rhombohedral Sr₃Ag₇Ga₂ (#166) | r²SCAN | mean interband ε2 from 800 to 2500 nm: 49
tetragonal Ti₂FeGa (#123) | r²SCAN | mean interband ε2 from 800 to 2500 nm: 35
monoclinic Pt₂Cu₃Au₂ (#12) | r²SCAN | mean interband ε2 from 800 to 2500 nm: 39
orthorhombic La₂RhAu₃ (#25) | r²SCAN | mean interband ε2 from 800 to 2500 nm: 32
NiRuGe4 (I4/mcm) | r²SCAN | mean interband ε2 from 800 to 2500 nm: 31
tetragonal YMo₂Ga₂ (#139) | r²SCAN | mean interband ε2 from 800 to 2500 nm: 23
cubic YGa (#221) | r²SCAN | mean interband ε2 from 800 to 2500 nm: 24
orthorhombic LuGa₂ (#74) | r²SCAN | mean interband ε2 from 800 to 2500 nm: 34
tetragonal Hf₂Pt₃ (#139) | r²SCAN | mean interband ε2 from 800 to 2500 nm: 20
Ag5AuZn4 (C2/m) | r²SCAN | mean interband ε2 from 800 to 2500 nm: 58
RaRh4O8 (R-3m) | r²SCAN | mean interband ε2 from 800 to 2500 nm: 2.2
monoclinic AlGe (#8) | r²SCAN | mean interband ε2 from 800 to 2500 nm: 20
hexagonal Zr₃RhGa₃Ge₂ (#189) | r²SCAN | mean interband ε2 from 800 to 2500 nm: 32
monoclinic PdRhTiSe₄ (#8) | r²SCAN | mean interband ε2 from 800 to 2500 nm: 27
orthorhombic La₂RhGe₃ (#25) | r²SCAN | mean interband ε2 from 800 to 2500 nm: 31
orthorhombic ScCuP₂ (#42) | r²SCAN | mean interband ε2 from 800 to 2500 nm: 18